NiBaSi2 (space group No. 59) | r²SCAN | ε″ (interband, 0.5 eV): 28 | ε″ (interband, 0.75 eV): 14 | ε″ (interband, 1 eV): 9.8 | ε″ (interband, 1.25 eV): 10 | ε″ (interband, 1.5 eV): 9.9 | ε″ (interband, 2 eV): 14